Simulation summary

Compound & Space group & Method & Result \\
\hline
V3S2 & R32 & LDA & volume of the unit cell (hexagonal axes) 202.6 Å³; number of atoms in the cell 15 \\
InScN$_2$ & P3m1 & GGA-PBEsol & unit cell volume 59.12 Å³; number of formula units Z 1 \\
Ga$_2$AsSb & Pmc2$_1$ & GGA-PBE & unit cell volume (8 atoms) 214.0 Å³ \\
CsBaCrO$_4$ & P2$_1$/m & r2SCAN+U & cell volume (Z = 2) 296.8 Å³ \\
WMo & Imma & PET-MAD-S 1.6 (machine-learned potential) & cell volume V 127.1 Å³; number of formula units Z 4 \\
GeVCSn & P3m1 & GGA-PBEsol & unit cell volume (4 atoms) 70.89 Å³ \\
Ga$_4$As$_3$Bi & P-43m & WC & volume of the unit cell (8 atoms) 203.1 Å³ \\
Zn8SbO5(BO3)2(OH)3 & C2 & r2SCANh & unit cell volume 705.6 Å³; number of formula units Z 2 \\
ZrWS$_3$Se & Pm & r2SCAN+rVV10 & conventional cell volume (Z = 1) 123.6 Å³ \\
Cs$_2$NaPb$_3$I$_9$ & P-3m1 & PET-OMAD-S (machine-learned potential) & cell volume (15 atoms) 729.3 Å³ \\
Zn$_2$Ge$_2$SbP$_3$ & C2 & HSE06 & cell volume V 351.6 Å³; number of formula units Z 2; volume per atom 21.97 Å³ \\
Th3N4 & R-3m & PET-OMATPES (a learned potential that was trained on r2SCAN), at its own relaxed structure and not DFT's & cell volume (hexagonal axes) 357.4 Å³; number of formula units Z 3 \\
CsCo$_2$S$_2$ & I4/mmm & GGA-PBE & unit cell volume (Z = 2) 199.9 Å³ \\
CoGe$_2$ & P-3m1 & GGA-PBE & unit cell volume (Z = 1) 44.51 Å³ \\
epsilon-Fe$_5$Al$_8$ & - & r²SCAN & unit cell volume (52 atoms) 683.8 Å³ \\
PdCuSbO & P4/nmm & GGA-PBEsol & volume of the conventional unit cell (8 atoms) 142.9 Å³ \\
GdPt$_2$Sn & P6$_3$/mmc & r²SCAN & volume of the unit cell 163.8 Å³; number of formula units Z 2; volume per atom 20.48 Å³ \\
Hf$_2$PtSi$_3$ & Fmmm & optPBE-vdW & unit cell volume 817.9 Å³; number of formula units Z 8 \\
Ni$_2$PdCuSn$_4$ & P-3m1 & HSE06 & unit cell volume 144.8 Å³; number of atoms in the cell 8 \\
Mg$_3$Zr$_2$TiPd$_6$ & Immm & BEEF-vdW & cell volume 416.9 Å³; number of formula units Z 2 \\
Ca2LaYAl4Si4 & C2/m & SevenNet-0 (machine-learned potential) & cell volume 529.9 Å³; number of atoms in the cell 24; volume per atom 22.08 Å³ \\
NbRuMo4 & Cmm2 & SevenNet-l3i5 (machine-learned potential) & unit cell volume (12 atoms) 191.7 Å³; volume per atom 15.98 Å³ \\
GeC$_2$O$_6$ & C222 & GGA-PBE & cell volume V 193.3 Å³; number of formula units Z 2; volume per atom 10.74 Å³ \\
Ag3AlIn2Te6 & C2 & SevenNet-0 (machine-learned potential) & unit-cell volume 815.3 Å³; number of formula units Z 2 \\
NiAs-type PtSn & - & r²SCAN & conventional cell volume (Z = 2) 81.38 Å³; volume per atom 20.35 Å³ \\
Zn$_2$ZrTiO$_6$ & R3 & SevenNet-0 (machine-learned potential) & unit cell volume (hexagonal axes) 355.0 Å³; number of atoms in the cell 30 \\
Ca$_3$SbBr$_3$ & Pm-3m & r2SCAN+rVV10 & cell volume 223.2 Å³; number of formula units Z 1; volume per atom 31.88 Å³ \\
RuIr & P-3m1 & MACE-MPA-0 (machine-learned potential) & unit cell volume 56.53 Å³; number of atoms in the cell 4 \\
Ga$_3$Al$_2$N$_2$Sb$_3$ & Cm & GGA-PBEsol & volume of the conventional unit cell 401.9 Å³; number of atoms in the cell 20; volume per atom 20.09 Å³ \\
Cs$_2$MgCl$_4$ & Pnma & r2SCAN+rVV10 & unit-cell volume (Z = 4) 930.4 Å³; volume per atom 33.23 Å³ \\
AuInS$_2$ & R-3m & HSE06 & unit cell volume (hexagonal axes) 287.4 Å³; number of formula units Z 3 \\
Lu$_4$Au$_3$Li & P4/mmm & PET-OMat-S (machine-learned potential) & unit-cell volume (Z = 1) 178.3 Å³ \\